glassy Si–B–Ti–O (20.5 at.% Si, 8 at.% B, 6.2 at.% Ti and 65.3 at.% O) by r²SCAN+rVV10 (remark: a learned potential made the glass) → vibrational entropy (300 K) 1.79 k_B per atom, vibrational zero-point energy 105 meV/atom
melt-quenched amorphous CoFeNbSi (atomic ratio Co:Fe:Nb:Si = 50:21:12:17) by r2SCAN (remark: a learned potential made the glass) → vibrational entropy (300 K) 3.40 k_B per atom, vibrational zero-point energy 39.7 meV/atom